Simulation summary

| Crystal | Symmetry | Method | R at λ = 450 nm [%] | R at λ = 550 nm [%] | R at λ = 633 nm [%] | R at λ = 650 nm [%] |
|---|---|---|---|---|---|---|
| Sc6Ge2P3Se | C2/m | r²SCAN | 41 | 38 | 41 | 41 |
| Mg2Cu2Al3 | C2/m | r²SCAN | 68 | 64 | 66 | 66 |
| monoclinic Y3IrGa3 | C2/m | r²SCAN | 42 | 45 | 47 | 47 |
| hexagonal La5Ge3C | P6_3/mcm | r²SCAN | 45 | 46 | 44 | 43 |
| monoclinic Sr3CuAg | C2/m | r²SCAN | 57 | 64 | 65 | 65 |
| rhombohedral Y4Ir3Ag | R-3m | r²SCAN | 35 | 51 | 58 | 59 |
| Pd2Ag4Au3 | C2/m | r²SCAN | 51 | 56 | 62 | 63 |
| cubic Mg2Ni6C | Fm-3m | r²SCAN | 45 | 50 | 57 | 60 |
| orthorhombic Sr2NiIrIn4 | Amm2 | r²SCAN | 46 | 47 | 53 | 55 |
| orthorhombic FrInTe | Cmcm | r²SCAN+rVV10 | 29 | 24 | 20 | 20 |
| tetragonal Mg4RhCu3 | P4/mmm | r²SCAN | 65 | 64 | 65 | 67 |
| tetragonal AgAu6Bi | P4/mmm | r²SCAN | 60 | 67 | 74 | 75 |